With r²SCAN+rVV10 and r²SCAN, we obtain for ordered Cd0.5Zn0.5Te (R3m) (remark: signs depend on the cell's orientation) a piezoelectric charge constant (d15) of -1.5 pC/N, a piezoelectric charge constant (d22) of 0.3 pC/N, a piezoelectric charge constant (d31) of -0.3 pC/N and a piezoelectric charge constant (d33) of 0.5 pC/N.

Calculations on Ag3VSeS3 (R3m) with r²SCAN+rVV10 and r²SCAN (remark: signs depend on the cell's orientation) yield a piezoelectric charge constant (d15) of -8.7 pC/N, a piezoelectric charge constant (d22) of -5.7 pC/N, a piezoelectric charge constant (d31) of -3.7 pC/N and a piezoelectric charge constant (d33) of 8.4 pC/N.

Calculations on Ba2MgHfS5 (Cmc21) with r²SCAN+rVV10 and r²SCAN (remark: signs depend on the cell's orientation) yield a piezoelectric charge constant (d15) of 5.1 pC/N, a piezoelectric charge constant (d24) of 1.9 pC/N, a piezoelectric charge constant (d31) of -4.1 pC/N, a piezoelectric charge constant (d32) of -1.7 pC/N and a piezoelectric charge constant (d33) of 11.2 pC/N.

With r²SCAN, we obtain for LaMgCuP2 (P3m1) (remark: signs depend on the cell's orientation) a piezoelectric charge constant (d15) of -12.6 pC/N, a piezoelectric charge constant (d22) of 3.9 pC/N, a piezoelectric charge constant (d31) of -4.1 pC/N and a piezoelectric charge constant (d33) of 11.1 pC/N.

With r²SCAN, we obtain for zinc-blende BePo (F-43m) (remark: signs depend on the cell's orientation) a piezoelectric charge constant (d14) of -7.3 pC/N.